First-principles data

Within MS-B86bl, WZrTa2C2 in P3m1 is found to have a volume of the unit cell (6 atoms) of 84.53 Å³. rhombohedral Sb was studied in DFT (PBE), where its unit cell volume (hexagonal axes, 6 atoms) equals 190.6 Å³. Within PET-OMat-S (machine-learned potential), RbVCl3 in P63/mmc is found to have a unit cell volume (Z = 2) of 277.4 Å³. Within r2SCAN+rVV10, AlHTe in I212121 is found to have a cell volume V of 290.9 Å³ and a number of formula units Z of 4. Within rSCAN, B3 BeS is found to have a unit cell volume (Z = 4) of 115.4 Å³ and a volume per atom of 14.43 Å³. RuMn3Sc2Si4 in C222 was studied in r2SCAN meta-GGA, where its unit-cell volume (20 atoms) equals 301.2 Å³. InBiO3 in Pmc21 was studied in HSE06 hybrid DFT, where its unit cell volume equals 154.8 Å³, its number of formula units Z equals 2 and its volume per atom equals 15.48 Å³. VRu2O6 in P42/mnm was studied in HISS, where its conventional cell volume (Z = 2) equals 178.1 Å³ and its volume per atom equals 9.892 Å³.